DFT results

Cd₃SnSe₄ [No. 123] / PBE / cell volume V (Z = 1): 196.7 Å³
AlLa₂Y [No. 119] / PET-MAD-S 1.6 (machine-learned potential) / cell volume V (Z = 2): 232.2 Å³ / volume per atom: 29.02 Å³
BaAl(BO3)F2 [P63/m] / r2SCAN / cell volume V: 193.8 Å³ / number of atoms in the cell: 16 / volume per atom: 12.11 Å³
Ge₃Si [No. 115] / GFN1-xTB (tight binding) / cell volume V: 94.89 Å³ / number of atoms in the cell: 4